Computed values

| compound | functional | remark | n-type Schottky barrier height [eV] | p-type Schottky barrier height [eV] |
|---|---|---|---|---|
| Ti$_5$Al$_2$C$_3$(0001)/As$_2$Te$_3$(100) stack | r²SCAN+rVV10 with HSE06 band edges | this method failed a lab check: a barrier's change between two metals on one substrate | 0.539 | 0.126 |